Crystal	Space group	Method	Remark	Result	experiment
VCrNi14	P4/mmm, tetragonal	r2SCAN	-	distance to the convex hull 29 meV per atom; cohesive energy of the solid 4.61 eV per atom; DOS at E_F 1.27 per eV per atom; Sommerfeld parameter γ from the bare DOS at E_F 48.0 mJ/(mol K²); ρ 8.94 g/cm3	-
Hf2ZrInB	P4/mmm, tetragonal	r2SCAN	-	distance to the convex hull 34 meV per atom; cohesive energy of the solid 5.87 eV per atom; DOS at E_F 0.49 per eV per atom; Sommerfeld parameter γ from the bare DOS at E_F 5.80 mJ/(mol K²); ρ 9.73 g/cm3; ΔH_f (incl. SOC) -0.470 eV per atom	-
LaPtGeSi2	I4mm	r2SCAN	-	distance to the convex hull 42 meV per atom; cohesive energy of the solid 5.41 eV per atom; DOS at E_F 0.24 per eV per atom; Sommerfeld parameter γ from the bare DOS at E_F 2.75 mJ/(mol K²); ρ 8.06 g/cm3; ΔH_f (incl. SOC) -0.840 eV per atom	-
CaRuIrC2	I-4m2, tetragonal	r2SCAN	-	distance to the convex hull 369 meV per atom; cohesive energy of the solid 6.01 eV per atom; DOS at E_F 0.38 per eV per atom; Sommerfeld parameter γ from the bare DOS at E_F 4.50 mJ/(mol K²); ρ 8.33 g/cm3; ΔH_f (incl. SOC) 0.144 eV per atom	-
Co2NiSi	I-4m2	r2SCAN	-	distance to the convex hull 75 meV per atom; cohesive energy of the solid 4.94 eV per atom; DOS at E_F 0.73 per eV per atom; Sommerfeld parameter γ from the bare DOS at E_F 6.88 mJ/(mol K²); ρ 8.09 g/cm3	-
KNiOs2O8	C2/m	r2SCAN+U	-	distance to the convex hull 97 meV per atom; DOS at E_F 0.15 per eV per atom; Sommerfeld parameter γ from the bare DOS at E_F 4.1 mJ/(mol K²); ρ 6.12 g/cm3; ΔH_f (incl. SOC) -1.267 eV per atom	-
Ba3AgAs4	Immm, orthorhombic	r2SCAN+rVV10	-	distance to the convex hull 105 meV per atom; cohesive energy of the solid 3.73 eV per atom; DOS at E_F 0.20 per eV per atom; Sommerfeld parameter γ from the bare DOS at E_F 3.76 mJ/(mol K²); ρ 5.41 g/cm3	-
TiVGe	I4/mmm	r2SCAN	-	distance to the convex hull 0.0 meV per atom; cohesive energy of the solid 5.05 eV per atom; DOS at E_F 0.44 per eV per atom; Sommerfeld parameter γ from the bare DOS at E_F 3.09 mJ/(mol K²); ρ 6.30 g/cm3	-
LaY3	Cmmm, orthorhombic	r2SCAN	-	distance to the convex hull 59 meV per atom; cohesive energy of the solid 4.01 eV per atom; DOS at E_F 1.33 per eV per atom; Sommerfeld parameter γ from the bare DOS at E_F 12.52 mJ/(mol K²); ρ 4.89 g/cm3	-
La2Ru	C2/m, monoclinic	r2SCAN+rVV10	-	distance to the convex hull 58 meV per atom; cohesive energy of the solid 5.29 eV per atom; DOS at E_F 0.64 per eV per atom; Sommerfeld parameter γ from the bare DOS at E_F 4.56 mJ/(mol K²); ρ 6.97 g/cm3	-
Y2FePt3Si4	P-4m2, tetragonal	r2SCAN	-	distance to the convex hull 0.0 meV per atom; cohesive energy of the solid 5.89 eV per atom; DOS at E_F 0.40 per eV per atom; Sommerfeld parameter γ from the bare DOS at E_F 9.5 mJ/(mol K²); ρ 9.22 g/cm3; ΔH_f (incl. SOC) -1.025 eV per atom	-
Ni2AuAl2	P4/mbm, tetragonal	r2SCAN	-	distance to the convex hull 74 meV per atom; cohesive energy of the solid 4.45 eV per atom; DOS at E_F 0.40 per eV per atom; Sommerfeld parameter γ from the bare DOS at E_F 4.70 mJ/(mol K²); ρ 9.35 g/cm3; ΔH_f (incl. SOC) -0.474 eV per atom	-
V5Al2C3	R-3m, rhombohedral	r2SCAN	-	distance to the convex hull 3 meV per atom; cohesive energy of the solid 5.94 eV per atom; DOS at E_F 0.50 per eV per atom; Sommerfeld parameter γ from the bare DOS at E_F 11.8 mJ/(mol K²); ρ 5.08 g/cm3	-
Sr2N2F	C2/c, monoclinic	r2SCAN	-	distance to the convex hull 76 meV per atom; cohesive energy of the solid 4.49 eV per atom; DOS at E_F 0.11 per eV per atom; Sommerfeld parameter γ from the bare DOS at E_F 1.25 mJ/(mol K²); ρ 4.11 g/cm3	-
Dy3SnC	Pm-3m, cubic	r2SCAN	4f levels left out	distance to the convex hull 0.0 meV per atom; DOS at E_F 0.40 per eV per atom; Sommerfeld parameter γ from the bare DOS at E_F 4.70 mJ/(mol K²); ρ 8.89 g/cm3; ΔH_f (incl. SOC) -0.778 eV per atom	-
CrV4Se8	F-43m	r2SCAN	-	distance to the convex hull 74 meV per atom; cohesive energy of the solid 4.14 eV per atom; DOS at E_F 0.66 per eV per atom; Sommerfeld parameter γ from the bare DOS at E_F 20.3 mJ/(mol K²); ρ 5.36 g/cm3	-
Pt5ZnAl2	Cmmm, orthorhombic	r2SCAN	-	distance to the convex hull 4 meV per atom; cohesive energy of the solid 5.47 eV per atom; DOS at E_F 0.14 per eV per atom; Sommerfeld parameter γ from the bare DOS at E_F 2.72 mJ/(mol K²); ρ 15.7 g/cm3; ΔH_f (incl. SOC) -0.801 eV per atom	-
YMnB	P4/nmm	r2SCAN+rVV10	-	distance to the convex hull 53 meV per atom; cohesive energy of the solid 5.03 eV per atom; DOS at E_F 0.54 per eV per atom; Sommerfeld parameter γ from the bare DOS at E_F 3.78 mJ/(mol K²); ρ 5.17 g/cm3	-
LaRhGa4	Pmma, orthorhombic	r2SCAN	-	distance to the convex hull 60 meV per atom; cohesive energy of the solid 4.13 eV per atom; DOS at E_F 0.26 per eV per atom; Sommerfeld parameter γ from the bare DOS at E_F 3.60 mJ/(mol K²); ρ 7.62 g/cm3	-
Rb2Co2NpS4	C2/m, monoclinic	r2SCAN	-	distance to the convex hull 30 meV per atom; cohesive energy of the solid 4.28 eV per atom; DOS at E_F 0.22 per eV per atom; Sommerfeld parameter γ from the bare DOS at E_F 4.68 mJ/(mol K²); ρ 5.06 g/cm3; ΔH_f (incl. SOC) -1.248 eV per atom	-
Y4AuTe2S	P2/m, monoclinic	r2SCAN+rVV10	-	distance to the convex hull 48 meV per atom; cohesive energy of the solid 5.24 eV per atom; DOS at E_F 0.55 per eV per atom; Sommerfeld parameter γ from the bare DOS at E_F 10.40 mJ/(mol K²); ρ 6.62 g/cm3; ΔH_f (incl. SOC) -1.595 eV per atom	-
TiNb	P21/m, monoclinic	r2SCAN	-	distance to the convex hull 48 meV per atom; cohesive energy of the solid 5.51 eV per atom; DOS at E_F 1.43 per eV per atom; Sommerfeld parameter γ from the bare DOS at E_F 6.72 mJ/(mol K²); ρ 6.65 g/cm3	Ti0.5Nb0.5 (alloy, Im-3m): Sommerfeld coefficient = 10.76 mJ/(mol K²) (normal state, low-temperature specific heat)
Y3CrB7	Cmcm, orthorhombic	r2SCAN	-	distance to the convex hull 0.0 meV per atom; cohesive energy of the solid 6.02 eV per atom; DOS at E_F 0.18 per eV per atom; Sommerfeld parameter γ from the bare DOS at E_F 4.7 mJ/(mol K²); ρ 5.12 g/cm3	-
TaIrTe4	Pmn21, orthorhombic	r2SCAN+rVV10	-	distance to the convex hull 0.0 meV per atom; cohesive energy of the solid 4.74 eV per atom; DOS at E_F 0.15 per eV per atom; Sommerfeld parameter γ from the bare DOS at E_F 2.16 mJ/(mol K²); ρ 9.15 g/cm3; ΔH_f (incl. SOC) -0.408 eV per atom	-